film of Os(0001) on V-ended V2AlC(0001) (211 MAX structure)
functional: r2SCAN+rVV10
remark: this method failed its lab check
ideal work of separation: 6.37 J/m2
work of adhesion (lesser of the work of separation and twice the metal surface energy): 6.37 J/m2
contact angle (CA): 42 deg

Mo(110) on NiGe(101)
functional: r2SCAN+rVV10
ideal work of separation: 4.16 J/m2
shortest film–substrate distance: 2.40 Å
contact potential difference: 0.07 eV

I4/mmm NbGa3(001) on P63/mmc Ti2AlN(0001)
functional: r2SCAN+rVV10
ideal work of separation: 4.68 J/m2
shortest film–substrate distance: 2.62 Å
contact potential difference: -0.334 eV

TaSe3(10-2) on Ag2GeS3(100)
functional: r2SCAN+rVV10
remark: this method failed a lab check: work of separation
ideal work of separation: 0.14 J/m2

ZnCl2(110) on SrCaGe(101)
functional: r2SCAN+rVV10
ideal work of separation: 1.24 J/m2
shortest film–substrate distance: 2.32 Å
interface dipole barrier: 1.37 eV

PbO(100) on Sr3SiO5(110)
functional: r2SCAN+rVV10
ideal work of separation: 0.52 J/m2
shortest film–substrate distance: 2.30 Å
interface dipole barrier: 0.58 eV

film of NiAl(110) on B-ended ScB2(0001) (aluminium diboride structure)
functional: r2SCAN+rVV10
ideal work of separation: 4.26 J/m2
work of adhesion (lesser of the work of separation and twice the metal surface energy): 4.00 J/m2
contact angle (CA): 0 deg
equilibrium interface separation d_eq: 1.82 Å

bilayer MoO3
functional: r2SCAN+rVV10
W_sep: 0.393 J/m2
shear stiffness per unit area: 76.7 GPa/nm
interlayer gap between outermost atomic planes: 0.696 Å

HfRu(110) on V3Si(110)
functional: r2SCAN+rVV10
ideal work of separation: 4.67 J/m2
shortest film–substrate distance: 2.27 Å
contact potential difference: -0.310 eV

fcc Co(111) on OsSb2(010)
functional: r2SCAN+rVV10
remark: this method failed a lab check: work of separation
ideal work of separation: 2.41 J/m2

Mo5Si3(110) on YPt3(110)
functional: r2SCAN+rVV10
ideal work of separation: 4.44 J/m2
shortest film–substrate distance: 2.41 Å
contact potential difference: -0.190 eV

LaB6(111) on ZrPtGe(101)
functional: r2SCAN+rVV10
ideal work of separation: 2.26 J/m2
shortest film–substrate distance: 2.11 Å
contact potential difference: -0.696 eV

P63/mmc MgMoN2(0001) on P-3m1 SrMg2Bi2(0001)
functional: r2SCAN+rVV10
ideal work of separation: 2.17 J/m2
shortest film–substrate distance: 2.01 Å
interface dipole barrier: -0.363 eV

ThS2(011) on GaAs(110)
functional: r2SCAN+rVV10
ideal work of separation: 0.841 J/m2
shortest film–substrate distance: 2.35 Å
interface dipole barrier: -0.153 eV

P4mm PbTiO3(210) on I4/mcm KN3(001)
functional: r2SCAN+rVV10
ideal work of separation: 0.830 J/m2
shortest film–substrate distance: 2.07 Å
interface dipole barrier: -1.30 eV

P-3m1 MgAl2C2(0001) on R-3m Sb2Te3(0001)
functional: r2SCAN+rVV10
ideal work of separation: 0.468 J/m2
shortest film–substrate distance: 2.90 Å

MnGa(001) on ZnSe(100)
functional: r2SCAN+rVV10
remark: this method failed a lab check: work of separation
ideal work of separation: 1.78 J/m2

R-3m LaSb5O12(10-14) on F-43m CuI(110)
functional: r2SCAN+rVV10
ideal work of separation: 0.622 J/m2
shortest film–substrate distance: 1.86 Å
interface dipole barrier: 1.04 eV

CaIr2P2(10-10) on BeSiN2(010)
functional: r2SCAN+rVV10
ideal work of separation: 1.76 J/m2
shortest film–substrate distance: 2.10 Å
interface dipole barrier: -2.05 eV

Sm2O2Te(101) on SrZnO2(100)
functional: r2SCAN+rVV10
ideal work of separation: 1.42 J/m2
shortest film–substrate distance: 1.96 Å
interface dipole barrier: -0.303 eV

ScPt(110) on MgAu(110)
functional: r2SCAN+rVV10
ideal work of separation: 2.53 J/m2
shortest film–substrate distance: 2.86 Å
contact potential difference: -0.44 eV

RuSb2(110) on trigonal Si3N4(10-10)
functional: r2SCAN+rVV10
ideal work of separation: 1.44 J/m2
shortest film–substrate distance: 2.04 Å
interface dipole barrier: 0.0111 eV

Nb2B3(010) on TiAl(001)
functional: r2SCAN+rVV10
ideal work of separation: 4.36 J/m2
shortest film–substrate distance: 2.69 Å
contact potential difference: -0.406 eV

SrGd2O4(001) on Ca2GeO4(100)
functional: r2SCAN+rVV10
ideal work of separation: 0.98 J/m2
shortest film–substrate distance: 2.32 Å
interface dipole barrier: 1.29 eV